First-principles data

| crystal | symmetry | system | method | workfunction [eV] |
|---|---|---|---|---|
| La₃Ag | P4/mmm | (100) slab, terminated by 2 La, with LaAg beneath | r²SCAN | 2.81 |
| Ti₄SiBi₂ | I4/mcm | (101) slab, 4.4 Å thick | r²SCAN | 4.27 |
| Mo₃MnGa₂C₂ | P3m1 | (101̄1) slab, Ga-terminated, with Mo and C beneath | r²SCAN | 4.31 |
| Eu₂CdAs₂ | Cmc2₁ | (001) slab, Cd-terminated, with As beneath | r2SCAN+rVV10 | 3.77 |
| Mg₃Ir₂PdIn₃ | - | (101̄0)-cut slab, ≈13-Å-thick layer with the outermost In substituted by Ga, indices in the ordered crystal's lattice basis | GGA-PBEsol | 4.09 |
| NbW₄Mo₃ | Pmmm | (010) slab, W₂Mo₂-terminated, with NbW₂Mo beneath | r²SCAN | 4.65 |
| AuZn₂Ga | - | (110)-cut slab, ca. 7 Å thick, outermost gold exchanged for nickel | HSE | 4.45 |
| TaNi2P2 | - | (11-20) film, about 15 Å thick (on the ordered crystal's own axes), with Ru for the outermost Ni | GGA-PBEsol | 4.72 |
| Sc₃CuSi₂ | Pnma | (013) slab | r²SCAN | 4.00 |
| FeNi₆ | R3̄ | (101̄1) slab, 4.1 Å thick | r2SCAN+rVV10 | 4.23 |
| YZr2 | P6/mmm | (11-20) surface | r²SCAN | 3.81 |
| Re5Al3 | P4/mmm | (104) surface | r²SCAN | 4.87 |